At the PET-OMat-S (machine-learned potential) level, Al3Sc2In2N7 (I4/mmm) shows a unit cell volume of 303.5 Å³, a number of formula units Z of 2 and a volume per atom of 10.84 Å³.

According to PBEsol, Cs2KRbSe6 (Cm, No. 8) has a volume of the conventional unit cell of 667.4 Å³ and a number of formula units Z of 2.

According to rev-vdW-DF2, chromium sulfur bromide (Pmmn, No. 59) has a conventional cell volume (Z = 2) of 132.3 Å³ and a volume per atom of 22.05 Å³.

According to PBEsol, Ti2Pd2NiCuZn2 (P-4m2, No. 115) has a volume of the unit cell (8 atoms) of 108.6 Å³.

According to r2SCAN+rVV10, LaPtAl4Ge2 (R-3m, No. 166) has a volume of the unit cell (hexagonal axes) of 487.7 Å³ and a number of formula units Z of 3.

At the LAK level, BaScMg (Imma, No. 74) shows a cell volume of 434.5 Å³ and a number of atoms in the cell of 12.

According to HSEsol, monazite lanthanum orthophosphate has a cell volume V (Z = 4) of 300.2 Å³.

At the PBE level, PtPdGeSi (Pm, No. 6) shows a cell volume of 129.3 Å³, a number of formula units Z of 2 and a volume per atom of 16.16 Å³.